First-principles data

Al1 In1 Te3 in Cmc21, orthorhombic / r²SCAN+D3(BJ) / frequency of the lowest Γ-point optical mode (negative values denote imaginary frequencies): 25.72 1/cm
Ag2 S2 Sr1 in I4/mmm, tetragonal / optB88-vdW / frequency of the lowest Γ-point optical mode (negative values denote imaginary frequencies): 39.39 1/cm
Mo1 Pd1 Ti1 Zr1 in F-43m, cubic / SevenNet-0 (machine-learned potential) / frequency of the lowest Γ-point optical mode (negative values denote imaginary frequencies): 64.85 1/cm
Au1 Ni2 Sn1 in P4/mmm, tetragonal / N12 / frequency of the lowest Γ-point optical mode (negative values denote imaginary frequencies): 41.72 1/cm
Se2 V3 in I4/mmm, tetragonal, same cell size and shape as V3S2 / r²SCAN+rVV10 / frequency of the lowest Γ-point optical mode (negative values denote imaginary frequencies): 82.83 1/cm
Cu1 Ni1 O2 in C2/m, monoclinic, -1% equibiaxial strain in (001) / PET-OMat-S (machine-learned potential) / frequency of the lowest Γ-point optical mode (negative values denote imaginary frequencies): 135.0 1/cm
Au1 Ca1 Ga1 In1 in C2/m, monoclinic, at p = 1.5 GPa / r2SCAN meta-GGA / frequency of the lowest Γ-point optical mode (negative values denote imaginary frequencies): 65.90 1/cm
Ga1 Ti3 Zn2 in P4/mmm, tetragonal, +1.5% equibiaxial strain in (001) / HISS / frequency of the lowest Γ-point optical mode (negative values denote imaginary frequencies): 104.0 1/cm
Al1 Co2 Ge2 in P-3m1, trigonal, -1% equibiaxial strain in (0001) / HSE06 hybrid DFT / frequency of the lowest Γ-point optical mode (negative values denote imaginary frequencies): 162.7 1/cm
O8 P1 Sr3 V1 in R3m, rhombohedral / SOGGA / frequency of the lowest Γ-point optical mode (negative values denote imaginary frequencies): -62.87 1/cm
Ca1 N2 Sn1 in P4/nmm, tetragonal / PET-MAD-S 1.6 (machine-learned potential) / frequency of the lowest Γ-point optical mode (negative values denote imaginary frequencies): 79.65 1/cm
Hg2 Se1 Te3 Zn2 in P3m1, trigonal / MACE-MPA-0 (machine-learned potential) / frequency of the lowest Γ-point optical mode (negative values denote imaginary frequencies): 22.74 1/cm